Computed values

C6Al2Cl10N2S4 (P-1) (-2% uniaxial strain along [001]) was studied in r²SCAN+D3(BJ) (remark: doubtful), where its average electron effective mass equals 2.06 m_e.
Within DFT (r2SCAN), orthorhombic Mg2AsN3 (Cmc2_1) (remark: signs depend on the cell's orientation) is found to have a piezoelectric stress coefficient e15 of -0.30 C/m², a piezoelectric stress coefficient e24 of -0.15 C/m², a piezoelectric stress coefficient e31 of -0.65 C/m², a piezoelectric stress coefficient e32 of -0.65 C/m² and a piezoelectric stress coefficient e33 of 1.82 C/m².
monoclinic Ba2GaSe4 (P2_1/m) was studied in r²SCAN+rVV10, where its mean atomic volume equals 29.7 Å³ per atom.
Within r²SCAN+rVV10, a LaZn5 (10-10)/MoN (10-11) junction is found to have a work per unit area to separate the interface into two free surfaces of 2.67 J m-2, a smallest cross-interface atomic separation of 2.16 Å and a contact potential of -0.64 eV.
cubic PdRh2S4 (Fd-3m) was studied in DFT (r2SCAN), where its imaginary part of the interband dielectric function at 3 eV equals 16 and its imaginary part of the interband dielectric function at 5 eV equals 5.9.
hexagonal Ni2Al3 (P6_3/mmc) was studied in DFT (LDA), where its formation energy per atom equals -0.36 eV atom⁻¹. Measurements on Ni2Al3 (P-3m1) find a formation enthalpy of -67.5 kcal/mol (298 K).
orthorhombic VCoB3 (Cmcm) was studied in DFT (r2SCAN), where its ρλ product along the least favorable axis equals 29.3 ×10⁻¹⁶ Ω m².
The (131) surface of Fe3Al2Si4 (Cmcm) (no spin) was studied in DFT (r2SCAN), where its WF equals 4.40 eV.
Within DFT (r2SCAN), monoclinic Na3PdCr2S6 (C2/m) is found to have a VB1–VB2 splitting in the spin channel of the VBM of 0.86 eV.
The (001) surface of ZrIr2Si (Cmcm) (6.9 Å film) was studied in r²SCAN+SOC, where its theoretical electronic band gap equals 0.00 eV.
monoclinic Be2Zn2S3Se (Pm) was studied in PET-OMat-S (machine-learned potential), where its lowest optical phonon frequency at Γ (imaginary shown as negative) equals 61.11 cm^-1.
hexagonal CaZn2O3 (P6_3mc) was studied in DFT (PBEsol), where its average electron effective mass equals 0.24 m_e.
Within DFT (r2SCAN), YMg2Ti3S8 (R-3m) is found to have an in-plane (ab) electron effective mass of 2.3 m_e and a me* along c of 1.7 m_e.
Within DFT (PBEsol), tetragonal Cs2NaAlBr5F (I4mm) (remark: doubtful: the cell and its end members may not have kept one structure) is found to have a ΔE_mix vs. Fm-3m Cs2NaAlF6 and Fm-3m Cs2NaAlBr6 of 4.712 meV/atom.
Within DFT (r2SCAN), Ba5Ti2N6 (P-1) is found to have an electron DOS mass mde of 1.1 m_e, a Nc at 300 K of 3e+19 per cm³, an energy separation to the next conduction band of 0.26 eV, a hole effective mass mh* of 3.9 m_e, a mh* (DOS) of 8.1 m_e and a valence band effective density of states Nv at 300 K of 5.8e+20 per cm³.
Within r²SCAN+rVV10, amorphous BCN:H (37 at.% B, 8 at.% C, 25 at.% N and 30 at.% H, density 2.038 g/cm³) (remark: a learned potential made the glass) is found to have an isochoric specific heat capacity from harmonic phonons at 100 K of 0.209 J g⁻¹ K⁻¹, an isochoric specific heat capacity from harmonic phonons at 150 K of 0.408 J g⁻¹ K⁻¹, an isochoric specific heat capacity from harmonic phonons at 200 K of 0.621 J g⁻¹ K⁻¹, an isochoric specific heat capacity from harmonic phonons at 250 K of 0.834 J g⁻¹ K⁻¹, an isochoric specific heat capacity from harmonic phonons at 300 K of 1.04 J g⁻¹ K⁻¹ and an isochoric specific heat capacity from harmonic phonons at 400 K of 1.39 J g⁻¹ K⁻¹.
monoclinic BaCuFeF7 (Cc) was studied in r²SCAN+U, where its average phonon frequency of the Ba atoms equals 90 cm^-1, its average phonon frequency of the Cu atoms equals 200 cm^-1, its average phonon frequency of the Fe atoms equals 280 cm^-1 and its average phonon frequency of the F atoms equals 281 cm^-1.
tetragonal Cs2CdZrO4 (I-4) was studied in LAK, where its theoretical minimum direct band gap equals 3.760 eV.
Within r²SCAN with HSE06 band edges, Cl on S's site in AgCu2PS4 (I-42m) (in the growth that favours it most) is found to have a defect formation energy of the +1 charge state for EF at the valence band edge of 0.27 eV, a defect formation energy of the 0 charge state for EF at the valence band edge of 1.36 eV and a defect formation energy of the -1 charge state for EF at the valence band edge of 2.66 eV.
Within rVV10, trigonal Bi4As2Se3 (P-3m1) is found to have a Voigt–Reuss–Hill shear modulus of 27.52 GPa, a Hill-averaged Young's modulus of 68.43 GPa, an elastic modulus C11 of 93.71 GPa, an elastic modulus C12 of 25.10 GPa, an elastic modulus C13 of 28.74 GPa and an elastic modulus C33 of 56.55 GPa.
orthorhombic Sc3Zn9Ga2 (Immm) was studied in DFT (r2SCAN), where its number of electrons in occupied 3d states per Sc atom equals 2.2, its DOS-weighted average of E − EF over occupied Sc 3d states equals -1.62 eV, its number of electrons in occupied 3d states per Zn atom equals 9.9, its DOS-weighted average of E − EF over occupied Zn 3d states equals -7.57 eV, its number of electrons in occupied 4s states per Ga atom equals 1.5 and its DOS-weighted average of E − EF over occupied Ga 4s states equals -6.87 eV.
Within DFT (r2SCAN), hexagonal Sr2Pd6As3 (P-62m) is found to have an absolute value of the nuclear quadrupole coupling constant of arsenic of 24.2 MHz and a highest nuclear quadrupole resonance frequency of arsenic of 12.1 MHz.
orthorhombic Ga2AlN2P (Imm2) (+1.5% biaxial strain in the (100) plane) was studied in DFT (r2SCAN), where its lowest optical phonon frequency at Γ (imaginary shown as negative) equals 156.8 cm^-1.
triclinic Rb6CuSi2O8 (P-1) was studied in hybrid DFT (HSE06), where its maximum magnitude of the atomic-sphere moment μ(Cu) equals 0.68 μB.
Within DFT (r2SCAN), tetragonal Nb2CoRh (P4/mmm) is found to have a real part ε1 of the complex permittivity for 633 nm light of -5.1 and an ε2 at 633 nm of 32.
Within r²SCAN+rVV10, an YB6 (111)/CaSb2O6 (11-20) junction is found to have a smallest cross-interface atomic separation of 1.38 Å and a potential step due to the interface dipole of -1.90 eV.
Y6NiBi2 (P-62m) was studied in r²SCAN+rVV10, where its plasma frequency equals 2.22 eV, its root-mean-square Fermi velocity equals 3.05 ×10⁵ m/s, its ρ·λ equals 33.0 ×10⁻¹⁶ Ω m², its lowest plasma frequency ωp equals 1.41 eV, its ħω_p (max) equals 3.28 eV and its ρλ product along the best axis equals 15.9 ×10⁻¹⁶ Ω m².
Within r²SCAN with HSE06 band edges, a potassium dopant on a barium site (K_Ba) in rhombohedral Ba2SrWO6 (R-3) is found to have a number of unpaired spins in charge state +1 of 0.00, a number of unpaired spins in charge state 0 of 1 and a number of unpaired spins in charge state -1 of 0.00.
Within r²SCAN+rVV10, orthorhombic RbTlPdBr4 (Pmmm) is found to have a mh* along a of 1.6 m_e, an effective mass of holes in the b direction of 2.3 m_e and a hole effective mass along the c axis of 3.2 m_e.
Pd8GaAl2 (Immm) was studied in DFT (r2SCAN), where its absorption cross section per unit volume of a small sphere in water from 400 to 700 nm equals 18 μm²/μm³ and its absorption cross section per unit volume of a small sphere in water from 700 to 1350 nm equals 4.8 μm²/μm³.
rhombohedral CaIn2Sb2 (R-3m) was studied in hybrid DFT (HSE06), where its theoretical electronic band gap equals 0.00 eV.
Within hybrid DFT (HSE06), tetragonal Ca5PdCu4 (P4/mmm) (remark: doubtful: it includes the strain energy of another functional's geometry) is found to have a formation energy per atom of -0.16 eV atom⁻¹.